Q: What does DFT-HSE06 give for migration of the tungsten interstitial in trigonal germanium(IV) oxide (P3121, trigonal) (α-quartz, +2 charge state) (remark: r2SCAN's barrier changed by +0.51 eV from the smaller supercell to the larger, so it may not be converged in the cell's size; In r2SCAN a form with the displaced host atom further from the guest, or the host further rearranged, lies up to 0.1 eV below the lowest compact form)?
A: The [0 0 1] migration barrier is 1.61 eV.

Task: estimate the RPA+ on r2SCAN's orbitals result for migration of the beryllium interstitial in germanium (+2 charge state).
Answer: migration energy barrier for 3D percolation 0.12 eV

Q: What does DFT-r2SCAN give for diffusion of the Hf_In-V_In complex in indium monophosphide (-2 charge state)?
A: The migration energy (Em) for three-dimensional transport is 1.60 eV and the peak energy of the highest guest-atom jump is 1.06 eV.

Q: What does DFT-HSE06 give for diffusion of the C_O-V_O complex in zinc monoxide (neutral)?
A: The migration energy (Em) for three-dimensional transport is 1.99 eV and the peak energy of the highest guest-atom jump is 0.94 eV.

Q: What does RPA+ on HSE06's orbitals give for As migration by the interstitial mechanism in La2O3 (hexagonal, charge +3) (remark: The lowest form's or the saddle's largest moves, in the smaller cell and then in HSE06, add up to over 0.8 Å, so HSE06's value is less sure; In earlier runs, with structures that HSE06 relaxed itself, its barrier was 1.93 eV, so r2SCAN's may not suit this or the later methods; this method missed its lab check)?
A: The E_mig (within the (0 0 1) plane) is 2.49 eV.

Q: What does DFT-r2SCAN give for migration of the bromine interstitial in boron monoarsenide (zinc-blende, +1 charge state) (remark: this method missed its lab check)?
A: The migration energy barrier for 3D percolation is 1.16 eV.

Task: estimate the RPA+ on HSE06's orbitals result for migration of the hydrogen interstitial in trisilicon tetranitride (β-phase, -1 charge state) (remark: this method missed its lab check).
Answer: [0 0 1] migration barrier 0.63 eV

Q: What does DFT-HSE06 give for C migration by the interstitial mechanism in HfSiO4 (zircon-type, charge -2) (remark: this method missed its lab check)?
A: The [1 0 0] migration barrier is 1.37 eV.

Task: estimate the DFT-r2SCAN result for Ti migration by the interstitial mechanism in ZnS (F-43m) (zinc-blende, charge +2, unpaired electrons: 2).
Answer: migration energy (Em) for three-dimensional transport 1.21 eV

Task: estimate the CCSD(T) embedded in RPA+ result for migration of the copper interstitial in aluminum(III) oxide (θ-phase, +1 charge state) (remark: In this method r2SCAN's two structures are level within 0.03 eV, so they probably aren't its own minimum and saddle, and its own barrier may be higher; this method missed its lab check).
Answer: [0 1 0] migration barrier 0.02 eV

Q: What does DFT-r2SCAN give for Fe migration by the interstitial mechanism in SiC (P63mc) (4H, charge 0, unpaired electrons: 2)?
A: The E_mig within the (0 0 1) plane is 2.11 eV and the upper bound to the energy barrier for migration in three dimensions is 2.85 eV.

Q: What does r2SCAN on a learned potential's paths give for migration of the aluminum interstitial in rhombohedral Zr3Al4C6 (R-3m, rhombohedral) (path: the easiest)?
A: The Em is 1.15 eV.